Calculated properties

formula	symmetry	method	remark	total magnetic moment [μB/formula unit]
Ag3Ti	Pm-3m	DFT (PBE)	another spin order may be lower	2.18
La2O6U	P-3m1	r2SCAN meta-GGA	-	0.00
BaN2Zr	P4/nmm	r2SCANh	-	0.00
OsRhIr6	Fm-3m	r2SCAN meta-GGA	-	0.00